Calculated properties

TiTa4Mo5 in P4/mmm by r²SCAN -> energy above hull 32 meV/atom, cohesive energy 6.62 eV/atom, states at Fermi level 0.92 per eV per atom, unenhanced Sommerfeld coefficient 21.8 mJ/(mol K²), density 12.63 g/cm³, formation energy with spin-orbit coupling -0.158 eV/atom
HfFePt2 in P4/mmm by r²SCAN -> energy above hull 74 meV/atom, cohesive energy 6.41 eV/atom, states at Fermi level 0.38 per eV per atom, unenhanced Sommerfeld coefficient 3.56 mJ/(mol K²), density 16.8 g/cm³, formation energy with spin-orbit coupling -0.799 eV/atom
Fe3Ni12Pd in P4/mmm by r²SCAN -> energy above hull 18 meV/atom, cohesive energy 4.71 eV/atom, states at Fermi level 0.66 per eV per atom, unenhanced Sommerfeld coefficient 24.8 mJ/(mol K²), density 9.17 g/cm³
Ni6PdPt in P4/mmm by r²SCAN -> energy above hull 21 meV/atom, cohesive energy 4.74 eV/atom, states at Fermi level 1.24 per eV per atom, unenhanced Sommerfeld coefficient 23.44 mJ/(mol K²), density 11.49 g/cm³, formation energy with spin-orbit coupling -0.026 eV/atom
Y3BiO7 in Cmcm by r²SCAN, harmonic, at constant volume -> harmonic heat capacity at 298 K by r2SCAN 220 J/(mol K)
Sc4Co2Au in R-3m, (0001) surface, slab thickness = 7.1 Å by PBEsol+DMFT -> electronic heat capacity coefficient γ 16.604 mJ/(mol K²)
Ba6As3O in Cmc21 by r²SCAN+rVV10 -> vibrational entropy (50 K) 96 J/(mol K), vibrational entropy (100 K) 217 J/(mol K), vibrational entropy (200 K) 370 J/(mol K), vibrational entropy (298 K) 465 J/(mol K), vibrational entropy (600 K) 637 J/(mol K), vibrational entropy (1000 K) 764 J/(mol K)
Cr2Se3 in P-31c by r²SCAN -> vibrational entropy (50 K) 13.0 J/(mol K), vibrational entropy (100 K) 49.0 J/(mol K), vibrational entropy (200 K) 113.5 J/(mol K), vibrational entropy (298 K) 158.5 J/(mol K), vibrational entropy (600 K) 243.0 J/(mol K), vibrational entropy (1000 K) 306.0 J/(mol K); vs observed: Cr2Se3 (α): standard entropy 187.7 J/(mol K) (298.15 K, heat capacity calorimetry)
Ag3Sn with 9/18 substitution of Ag atoms by Au and 1/6 substitution of Sn atoms by Al by r²SCAN -> volume change on forming from the elements -4.37 %, heat of formation -0.0763 eV/atom, energy above competing phases 0.0482 eV/atom
VRhIr in Cmcm by r²SCAN -> energy above hull 65 meV/atom, cohesive energy 6.19 eV/atom, states at Fermi level 0.72 per eV per atom, unenhanced Sommerfeld coefficient 5.10 mJ/(mol K²), density 14.06 g/cm³, formation energy with spin-orbit coupling -0.450 eV/atom
Sr2RhPdN in P4/mmm by r²SCAN -> energy above hull 37 meV/atom, cohesive energy 4.18 eV/atom, states at Fermi level 0.37 per eV per atom, unenhanced Sommerfeld coefficient 4.35 mJ/(mol K²), density 6.13 g/cm³
Nb2Ni3Ge in P63/mmc by r²SCAN -> energy above hull 26 meV/atom, cohesive energy 5.50 eV/atom, states at Fermi level 0.52 per eV per atom, unenhanced Sommerfeld coefficient 7.32 mJ/(mol K²), density 9.04 g/cm³